Simulation summary

| Formula | Symmetry | measured | Theory | Result |
|---|---|---|---|---|
| (H3O)2KAlF6 | Pa-3 | - | r²SCAN shifted to the HSE06 gap | long-wavelength index of refraction 1.37; electronic dielectric constant 1.88; real refractive index (589 nm) 1.38; V-number 130; direct optical absorption onset E_onset at 1 μm⁻¹ 9.73 eV; calculated energy difference ΔE (absorption onset minus band gap) 0.38 eV |
| AgRuH2Cl8 | P-1 | - | r²SCAN+rVV10 shifted to the HSE06 gap | long-wavelength index of refraction 2.67; electronic dielectric constant 7.16; real refractive index (589 nm) 2.33; birefringence in the long-wavelength limit 0.939; birefringence at 589 nm 0.743; direct optical absorption onset E_onset at 1 μm⁻¹ 1.03 eV |
| C24H24N2O2 | P-1, triclinic | - | r²SCAN+rVV10 shifted to the HSE06 gap | long-wavelength index of refraction 1.86; electronic dielectric constant 3.44; real refractive index (589 nm) 2.08; birefringence in the long-wavelength limit 0.464; birefringence at 589 nm 0.935; direct optical absorption onset E_onset at 1 μm⁻¹ 1.98 eV |
| (NH4)2Fe(C2O4)Cl3·2H2O | P21/m, monoclinic | - | r²SCAN+U+rVV10 shifted to the HSE06 gap | long-wavelength index of refraction 1.64; electronic dielectric constant 2.68; real refractive index (589 nm) 1.67; birefringence in the long-wavelength limit 0.149; birefringence at 589 nm 0.166; V-number 22 |
| AgRhF5 | C2/c | - | r²SCAN shifted to the HSE06 gap | long-wavelength index of refraction 2.97; electronic dielectric constant 8.85; real refractive index (589 nm) 1.72; birefringence in the long-wavelength limit 1.956; birefringence at 589 nm 0.830; direct optical absorption onset E_onset at 1 μm⁻¹ 0.99 eV |
| Na2U2O5F2 | I4/mmm | - | r²SCAN+U shifted to the HSE06 gap | long-wavelength index of refraction 1.81; electronic dielectric constant 3.28; real refractive index (589 nm) 1.85; birefringence in the long-wavelength limit 0.096; birefringence at 589 nm 0.106; V-number 27 |
| potassium thallium protactinium telluride K3TlPa2Te6 | C2/m, monoclinic | - | r²SCAN+rVV10 shifted to the HSE06 gap | long-wavelength index of refraction 2.49; electronic dielectric constant 6.22; real refractive index (589 nm) 2.76; birefringence in the long-wavelength limit 0.279; birefringence at 589 nm 0.447; direct optical absorption onset E_onset at 1 μm⁻¹ 1.83 eV |
| zinc tin phosphide (ZnSnP2) | P-4m2, tetragonal | ZnSnP2 (sphalerite, F-43m): electronic permittivity = 8.3 | r²SCAN shifted to the HSE06 gap | long-wavelength index of refraction 3.15; electronic dielectric constant 9.94; real refractive index (589 nm) 3.60; birefringence in the long-wavelength limit 0.068; birefringence at 589 nm 0.087; direct optical absorption onset E_onset at 1 μm⁻¹ 1.42 eV |